DFT results

- Rb2S4TmY (#10): r2SCAN+rVV10 electron effective mass along [010] 0.50 m₀, electron effective mass along a direction 4° from [100] 0.52 m₀, electron mass 4° off the ab-plane normal 0.69 m₀
- Be3Rb2Se4 (#72): DFT-r2SCAN electron effective mass along [010] 0.41 m₀, conduction-band effective mass along a 0.42 m₀, electron effective mass along [001] 0.62 m₀